Calculations on hexagonal TiMoP2 (P-6m2, No. 187) with DFT (r2SCAN) yield a width of the hyperbolic range of photon energy of 0.00 eV, a chroma C* of 2, a lightness L* of 78, a redness a* of 2, a yellowness b* of -1 and a share of sunlight that a flat surface absorbs of 47 %. Calculations on tetragonal Pt2CuAg (P4/mmm, No. 123) with MACE-MPA-0 (machine-learned potential) yield a lowest optical phonon at the zone centre (negative if imaginary) of 94.26 cm⁻¹. Calculations on cubic IrSbP (P213, No. 198) with hybrid DFT (HSE06) yield a calculated band gap of 0.00 eV. Calculations on the (010) face of orthorhombic CaLa2Pt2 (Cmmm, No. 65) with r2SCAN+rVV10 yield a surface energy of 0.73 J/m². With PBE+D3, we obtain for HgGaCl4 (P-1) a density of 4.19 g/cm³. Calculations on monoclinic Cs2InCl4 (C2/m, No. 12) with r2SCAN+rVV10 yield a density of 3.45 g/cm³, an energy above competing phases of 54 meV/atom and a cohesive energy of 3.27 eV/atom. Calculations on tetragonal PdSnF6 (I4/m, No. 87) (double counting: following, kelvin: 600) with PBEsol+DMFT at 600 K, paramagnetic yield a paramagnet's gap by DMFT of 4.6 eV, a paramagnet's largest lasting local moment along one axis by DMFT of 1.9 μB and a largest instantaneous local moment along one axis by DMFT of 1.90 μB. Calculations on hexagonal TaZrC2 (P-6m2, No. 187) with DFT (PBEsol) yield a calculated band gap of 0.00 eV.